Simulation summary

1. Sc<sub>2</sub>AlN<sub>3</sub> (space group I4/mmm), [001] axis strained uniaxially by +1.5%: QSGW calculated minimum direct band gap 2.005 eV
2. C<sub>2</sub>H<sub>7</sub>N<sub>5</sub>O<sub>4</sub> (space group P2<sub>1</sub>/c): r²SCAN+rVV10 electron effective mass at 9° from the normal to the ab plane 17 m_0, electron effective mass along a direction 9° from [100] 34 m_0